Task: estimate the DFT-PBEsol result for V2O5 (C2/m).
Answer: Hill-averaged shear modulus GH 30.25 GPa, Young's modulus E in the Hill approximation 77.89 GPa, Poisson's ratio (Hill) 0.287, longitudinal sound velocity vl (polycrystalline) 5.753 km/s and polycrystalline shear wave velocity 3.142 km/s

Task: estimate the PET-OMAD-S (machine-learned potential) result for Sr3VPO8 (R3m).
Answer: Hill-averaged shear modulus GH 41.49 GPa, Young's modulus E in the Hill approximation 107.6 GPa, maximum zone-centre phonon frequency ω_max of the modelled cell 998.5 cm^-1, mixing energy relative to Sr3V2O8 and Sr3P2O8 in the R-3m structure 6.695 meV/atom, Poisson's ratio (Hill) 0.297 and longitudinal sound velocity vl (polycrystalline) 5.614 km/s

Q: What does DFT (r2SCAN) give for AgSrAs (P6_3/mmc, #194)?
A: The Hill-averaged shear modulus GH is 35.08 GPa, the Young's modulus E in the Hill approximation is 86.90 GPa, the elastic modulus C11 is 130.8 GPa, the elastic modulus C12 is 47.25 GPa, the elastic modulus C13 is 25.00 GPa and the elastic modulus C33 is 71.89 GPa.

Q: What does PET-OMat-S (machine-learned potential) give for MgCu2SiS4 (Pc, #7)?
A: The Hill-averaged shear modulus GH is 27.59 GPa, the Young's modulus E in the Hill approximation is 73.50 GPa, the Poisson's ratio (Hill) is 0.332, the longitudinal sound velocity vl (polycrystalline) is 5.714 km/s, the polycrystalline shear wave velocity is 2.865 km/s and the Debye temperature ΘD from the average sound velocity is 358.5 K.

Q: What does PET-OMAD-S+D3(BJ) (machine-learned potential) give for H6S2IBr (R3m, #160)?
A: The Hill-averaged shear modulus GH is 8.30 GPa, the Young's modulus E in the Hill approximation is 21.37 GPa, the elastic modulus C11 is 41.52 GPa, the elastic modulus C12 is 14.34 GPa, the elastic modulus C13 is 12.09 GPa and the elastic modulus C33 is 14.29 GPa.

Q: What does PET-OMat-S (machine-learned potential) give for RhCo6 (C2/m)?
A: The Hill-averaged shear modulus GH is 88.70 GPa, the Young's modulus E in the Hill approximation is 226.1 GPa, the Poisson's ratio (Hill) is 0.275, the longitudinal sound velocity vl (polycrystalline) is 5.490 km/s, the polycrystalline shear wave velocity is 3.061 km/s and the Debye temperature ΘD from the average sound velocity is 450.3 K.

Q: What does PET-OMat-S (machine-learned potential) give for AuMgSrSi2 (I-4m2, #119)?
A: The Hill-averaged shear modulus GH is 45.61 GPa, the Young's modulus E in the Hill approximation is 111.5 GPa, the elastic modulus C11 is 123.9 GPa, the elastic modulus C12 is 29.52 GPa, the elastic modulus C13 is 40.00 GPa and the elastic modulus C33 is 137.3 GPa.

Q: What does DFT (r2SCAN) give for Ga2AlIn3Sb6 (P31m, #157)?
A: The Hill-averaged shear modulus GH is 26.38 GPa, the Young's modulus E in the Hill approximation is 66.71 GPa, the mixing energy relative to InGaSb2 and InAlSb2 in the P3m1 structure is 1.593 meV/atom, the Poisson's ratio (Hill) is 0.265, the empirical-model Hv is 3.983 GPa and the longitudinal sound velocity vl (polycrystalline) is 3.923 km/s.

Q: What does PET-OMAD-S (machine-learned potential) give for V4Mo3 (R-3m)?
A: The Hill-averaged shear modulus GH is 47.37 GPa, the Young's modulus E in the Hill approximation is 132.0 GPa, the elastic modulus C11 is 263.6 GPa, the elastic modulus C12 is 166.7 GPa, the elastic modulus C13 is 184.8 GPa and the elastic modulus C33 is 249.4 GPa.

Task: estimate the MACE-MPA-0 (machine-learned potential) result for Hf3N4 (Pnma, #62).
Answer: Hill-averaged shear modulus GH 88.82 GPa, Young's modulus E in the Hill approximation 230.1 GPa, Poisson's ratio (Hill) 0.295, longitudinal sound velocity vl (polycrystalline) 5.133 km/s, polycrystalline shear wave velocity 2.766 km/s and Debye temperature ΘD from the average sound velocity 400.6 K

Q: What does rVV10 give for Pt2SnHfSe8 (P2/m, #10)?
A: The Hill-averaged shear modulus GH is 20.48 GPa, the Young's modulus E in the Hill approximation is 52.40 GPa and the Poisson's ratio (Hill) is 0.279.

Q: What does DFT-PBEsol give for Pb5STe4 (C2/m, #12)?
A: The Hill-averaged shear modulus GH is 27.17 GPa, the Young's modulus E in the Hill approximation is 68.33 GPa, the Poisson's ratio (Hill) is 0.257, the longitudinal sound velocity vl (polycrystalline) is 3.171 km/s and the polycrystalline shear wave velocity is 1.813 km/s.

Task: estimate the DFT-PBEsol result for AuRb3SeS (R3c, #161).
Answer: Hill-averaged shear modulus GH 7.16 GPa, Young's modulus E in the Hill approximation 19.00 GPa, elastic modulus C11 26.77 GPa, elastic modulus C12 13.50 GPa and elastic modulus C13 12.84 GPa

Task: estimate the PET-OMat-S (machine-learned potential) result for PbSiC (Imm2).
Answer: Hill-averaged shear modulus GH 37.55 GPa, Young's modulus E in the Hill approximation 97.34 GPa, Poisson's ratio (Hill) 0.296, longitudinal sound velocity vl (polycrystalline) 4.267 km/s, polycrystalline shear wave velocity 2.297 km/s and Debye temperature ΘD from the average sound velocity 285.0 K

Task: estimate the PET-OMat-S (machine-learned potential) result for ZrTiZnGa (I-4m2).
Answer: Hill-averaged shear modulus GH 42.79 GPa, Young's modulus E in the Hill approximation 113.0 GPa, elastic modulus C11 157.0 GPa, elastic modulus C12 66.92 GPa, elastic modulus C13 89.24 GPa and elastic modulus C33 140.4 GPa

Q: What does PET-OMat-S (machine-learned potential) give for AgAuScY (F-43m, #216)?
A: The Hill-averaged shear modulus GH is 15.16 GPa, the Young's modulus E in the Hill approximation is 42.72 GPa, the elastic modulus C11 is 89.87 GPa, the elastic modulus C12 is 71.95 GPa, the elastic modulus C44 is 21.57 GPa and the Poisson's ratio (Hill) is 0.409.

Q: What does PET-OMAD-S (machine-learned potential) give for In5AlN6 (R3, #146)?
A: The Hill-averaged shear modulus GH is 60.35 GPa, the Young's modulus E in the Hill approximation is 158.3 GPa, the elastic modulus C11 is 227.2 GPa, the elastic modulus C12 is 109.3 GPa, the elastic modulus C13 is 84.39 GPa and the elastic modulus C33 is 246.9 GPa.

Q: What does DFT-PBEsol give for Rb2SeSO5 (P1, #1)?
A: The Hill-averaged shear modulus GH is 6.36 GPa, the Young's modulus E in the Hill approximation is 16.78 GPa, the Poisson's ratio (Hill) is 0.320, the longitudinal sound velocity vl (polycrystalline) is 2.740 km/s and the polycrystalline shear wave velocity is 1.409 km/s.

Task: estimate the PET-OMAD-S (machine-learned potential) result for HgZnAs2P2 (C2, #5) (m/n superlattice, m = 1, n = 1).
Answer: Hill-averaged shear modulus GH 24.16 GPa, Young's modulus E in the Hill approximation 62.25 GPa, maximum zone-centre phonon frequency ω_max of the modelled cell 364.5 cm^-1, Poisson's ratio (Hill) 0.288, longitudinal sound velocity vl (polycrystalline) 3.623 km/s and polycrystalline shear wave velocity 1.975 km/s

Q: What does PET-OMat-S (machine-learned potential) give for PbCdKCs (Ama2, #40)?
A: The Hill-averaged shear modulus GH is 4.91 GPa, the Young's modulus E in the Hill approximation is 12.53 GPa, the Poisson's ratio (Hill) is 0.277, the longitudinal sound velocity vl (polycrystalline) is 1.885 km/s, the polycrystalline shear wave velocity is 1.047 km/s and the Debye temperature ΘD from the average sound velocity is 97.18 K.

Q: What does PET-OMAD-S (machine-learned potential) give for GeSnSTe (P2/m, #10)?
A: The Hill-averaged shear modulus GH is 26.43 GPa, the Young's modulus E in the Hill approximation is 68.69 GPa, the Poisson's ratio (Hill) is 0.299, the longitudinal sound velocity vl (polycrystalline) is 3.962 km/s, the polycrystalline shear wave velocity is 2.120 km/s and the Debye temperature ΘD from the average sound velocity is 241.8 K.

Q: What does PET-OMat-S (machine-learned potential) give for CaLiP (P-6m2, #187)?
A: The Hill-averaged shear modulus GH is 29.13 GPa, the Young's modulus E in the Hill approximation is 72.26 GPa, the elastic modulus C11 is 108.0 GPa, the elastic modulus C12 is 35.27 GPa, the elastic modulus C13 is 9.41 GPa and the elastic modulus C33 is 97.40 GPa.

Task: estimate the DFT-PBEsol result for Hg3MgS2Se2 (R3m, #160).
Answer: Hill-averaged shear modulus GH 14.96 GPa, Young's modulus E in the Hill approximation 41.08 GPa, elastic modulus C11 79.67 GPa, elastic modulus C12 43.99 GPa, elastic modulus C13 38.57 GPa and elastic modulus C33 83.36 GPa

Task: estimate the SevenNet-0 (machine-learned potential) result for Ni2CoHf3Si3 (P3m1, #156).
Answer: Hill-averaged shear modulus GH 34.17 GPa, Young's modulus E in the Hill approximation 95.42 GPa, elastic modulus C11 188.2 GPa, elastic modulus C12 138.4 GPa, elastic modulus C13 136.3 GPa and elastic modulus C33 183.3 GPa